With DFT-PBEsol, we obtain for VO$_2$ (Fd$\bar{3}$m, #227) (remark: doubtful) a cell volume V (Z = 16) of 517.4 Å³.

With B1WC, we obtain for tetragonal AsBr2Ca3I (P4/mmm) a conventional cell volume (Z = 1) of 212.9 Å³.

Calculations on Ba$_2$InKBr$_6$ (R3, #146) with DFT (r2SCAN) yield a unit cell volume (hexagonal axes, Z = 3) of 1278 Å³.

Calculations on WCu$_2$S$_4$ (I$\bar{4}$2m, #121) with hybrid DFT (HSE06) yield a unit cell volume of 347.2 Å³ and a number of formula units Z of 2.

Calculations on MnScGe (P$\bar{6}$2m, #189) with DFT (r2SCAN) yield a unit cell volume of 155.3 Å³ and a number of formula units Z of 3.

Calculations on Sn$_2$ScLa$_2$ (Immm, #71) with r2SCAN+SOC yield a cell volume of 307.3 Å³ and a number of atoms in the cell of 10.

With MACE-MPA-0 (machine-learned potential), we obtain for LaYSi$_2$O$_7$ (C2, #5) a unit cell volume (Z = 2) of 310.1 Å³.

With PET-OMAD-S (machine-learned potential), we obtain for InBN$_2$ (P3m1, #156) a unit-cell volume of 41.86 Å³, a number of formula units Z of 1 and a volume per atom of 10.47 Å³.

Calculations on PbMgPF (P4/nmm) with r2SCAN+rVV10 yield a unit cell volume (Z = 2) of 155.8 Å³ and a volume per atom of 19.48 Å³.

Calculations on SnGeO$_4$ (I4$_1$md, #109) with DFT-PBE yield a unit cell volume (24 atoms) of 269.3 Å³.

Calculations on Pb$_3$O$_2$ (R$\bar{3}$m, #166) with r2SCAN+rVV10 yield a cell volume (hexagonal axes, 15 atoms) of 363.6 Å³.

Calculations on SrMg2P2 (I4/mmm) with hybrid DFT (HSE06) yield a unit cell volume (Z = 2) of 225.3 Å³.